Simulation summary

* monoclinic Cs$_3$K$_3$Ba$_4$Ta$_2$O$_{12}$ (No. 8): r²SCAN+rVV10 net moment per formula unit 0.00 μB
* La2FeGaO6 (P21/c): DFT (r2SCAN) net moment per formula unit 0.00 μB
* orthorhombic magnesium zinc sulfide MgZn$_2$S$_3$ (No. 36): r²SCANh net moment per formula unit 0.00 μB
* BaFeNiP2O8 (R3): DFT (r2SCAN) (remark: another spin order may be lower) net moment per formula unit 6.00 μB
* tetragonal hafnium nickel arsenide HfNi$_7$As$_2$ (No. 139): DFT (r2SCAN) net moment per formula unit 0.76 μB
* tetragonal uranium cobalt germanide UCo$_2$Ge$_2$ (No. 123): DFT (PBEsol) (remark: doubtful; another spin order may be lower) net moment per formula unit 1.30 μB
* hexagonal zirconium aluminum carbide Zr$_5$Al$_3$C$_2$ (No. 194): DFT (r2SCAN) net moment per formula unit 0.00 μB
* tetragonal Na$_2$ZnSiSe$_4$ (No. 82): r²SCAN+rVV10 net moment per formula unit 0.00 μB
* hexagonal Cr$_2$SbTe$_2$ (No. 194): hybrid DFT (HSE06) (remark: another spin order may be lower) net moment per formula unit 5.81 μB
* hexagonal potassium platinum arsenide KPtAs (No. 194): DFT (r2SCAN) net moment per formula unit 0.00 μB
* tetragonal platinum zinc hydride Pt$_2$ZnH (No. 119): DFT (r2SCAN) net moment per formula unit 0.00 μB
* orthorhombic lanthanum iron silicide La$_3$Fe$_2$Si$_7$ (No. 65): DFT (r2SCAN) net moment per formula unit 0.00 μB